First-principles data

We ran r2SCAN on La2Sc4Sb2S (Cm, no. 8) and found that its volume of the unit cell is 475.7 Å³ and its number of formula units Z is 2.

We ran r2SCAN on SrCaZn (P4/nmm, no. 129) and found that its volume of the unit cell is 202.1 Å³, its number of atoms in the cell is 6 and its volume per atom is 33.68 Å³.

When Pt3CdAg (P2/m, no. 10) is calculated with vdW-DF3-opt2, the volume of the unit cell (Z = 2) is 161.8 Å³.

We ran r2SCAN on La2Fe2SiGe3 (Pm, no. 6) and found that its volume of the unit cell is 150.5 Å³, its number of atoms in the cell is 8 and its volume per atom is 18.81 Å³.

When Rb2SnO2 (P21/m, no. 11) is calculated with r2SCAN, the volume of the unit cell is 257.8 Å³, the number of atoms in the cell is 10 and the volume per atom is 25.78 Å³.

We ran LDA on SrIn2O4 (R-3m) and found that its volume of the unit cell (hexagonal axes, Z = 3) is 326.0 Å³.

When LiZnSbO3 (P-1, no. 2) is calculated with r2SCAN+U, the volume of the unit cell is 180.4 Å³, the number of formula units Z is 2 and the volume per atom is 15.03 Å³.

When Ba2OSe (Cmc21, no. 36) is calculated with r2SCAN+rVV10, the volume of the unit cell (16 atoms) is 508.5 Å³.

We ran r2SCAN on TiWAlB6 (R3m, no. 160) and found that its volume of the unit cell (hexagonal axes, Z = 3) is 228.7 Å³ and its volume per atom is 8.470 Å³.

When HfZr3Se8 (R-3m, no. 166) is calculated with PET-OMat-S (machine-learned potential), the volume of the unit cell (hexagonal axes) is 804.8 Å³ and the number of formula units Z is 3.

We ran PBEsol on Mg4Hf4SbAs3 (Amm2, no. 38) and found that its volume of the unit cell is 490.2 Å³ and its number of formula units Z is 2.

We ran SevenNet-l3i5+D3(BJ) (machine-learned potential) on SbPO2F6 (P-1, no. 2) and found that its volume of the unit cell is 291.5 Å³ and its number of formula units Z is 2.

We ran r2SCAN on RbTlWO4 (C2, no. 5) and found that its volume of the unit cell is 576.2 Å³, its number of formula units Z is 4 and its volume per atom is 20.58 Å³.

We ran r2SCAN on B2 cobalt aluminide (Pm-3m, no. 221) and found that its volume of the unit cell is 22.46 Å³ and its number of formula units Z is 1.

We ran r2SCAN on CsMg4Ga4AlTe12 (P1, no. 1) and found that its volume of the unit cell is 749.8 Å³, its number of formula units Z is 1 and its volume per atom is 34.08 Å³.

When WC-type tantalum arsenide is calculated with PBE, the volume of the unit cell is 35.55 Å³ and the number of formula units Z is 1.

When sanbornite (barium disilicate) is calculated with PBEsol, the volume of the unit cell is 478.4 Å³, the number of formula units Z is 4 and the volume per atom is 14.95 Å³.

When TiCdMg2 (P4/mmm) is calculated with PET-MAD-S 1.6 (machine-learned potential), the volume of the unit cell (Z = 1) is 79.29 Å³ and the volume per atom is 19.82 Å³.

When ThSi2-type YSi2 (I41/amd) is calculated with WC, the volume of the unit cell (Z = 4) is 226.5 Å³.

We ran r2SCAN+rVV10 on ZnInAlTe4 (I-4, no. 82) and found that its volume of the unit cell (14 atoms) is 445.3 Å³ and its volume per atom is 31.81 Å³.

We ran MACE-MPA-0+D3(BJ) (machine-learned potential) on Rb2LiSb (F-43m, no. 216) and found that its volume of the unit cell is 505.5 Å³, its number of atoms in the cell is 16 and its volume per atom is 31.59 Å³.

When Ca6SnSiO2 (P4/mmm) is calculated with r2SCAN, the volume of the unit cell is 216.6 Å³ and the number of atoms in the cell is 10.

When Bi2ScO4Cl (P4/mmm) is calculated with r2SCAN, the volume of the unit cell (Z = 1) is 126.2 Å³.

We ran r2SCAN on ordered Ta0.5Nb0.5W (Imm2, no. 44) and found that its volume of the unit cell is 134.6 Å³ and its number of atoms in the cell is 8.